formula	space group	theory	result
yttrium scandium platinum antimonide (YScPt2Sb2)	Pm, No. 6	DFT-r2SCAN	volume of the conventional unit cell 542.2 Å³; number of atoms in the cell 24
potassium sodium oxide (K5Na3O4)	Imm2, No. 44	DFT-HSE06	volume of the unit cell 525.3 Å³; number of atoms in the cell 24
In4As2PSb	I-4, No. 82	SG4	cell volume (16 atoms) 461.8 Å³
RhIr4 intermetallic	Immm, No. 71	DFT-r2SCAN	unit cell volume 140.9 Å³; number of atoms in the cell 10
Ti2FeRh intermetallic	Fm-3m, No. 225	optPBE-vdW	unit cell volume (Z = 4) 226.1 Å³; volume per atom 14.13 Å³
Sn2Cu2PtNiSc2	P-4m2, No. 115	LAK	unit cell volume (Z = 1) 135.6 Å³
CsSbF6	R-3	DFT-PBEsol	unit-cell volume (hexagonal axes) 452.9 Å³; number of formula units Z 3
SbSeOF7	P1, No. 1	r2SCAN+D4	unit-cell volume 151.1 Å³; number of formula units Z 1